Calculated properties

K7NbSiSe8 (space group P-4) by r2SCAN meta-GGA -> theoretical least direct gap 2.16 eV
(C₄H₈O₂)(Br₂) (space group No. 12) by r2SCAN meta-GGA -> theoretical least direct gap 2.51 eV
CuNaSe₄Y₂ (space group No. 160) by HSE06 hybrid DFT -> theoretical least direct gap 2.50 eV
NeHg2Cl4 (space group I-4) by HSE06 hybrid DFT -> theoretical least direct gap 3.03 eV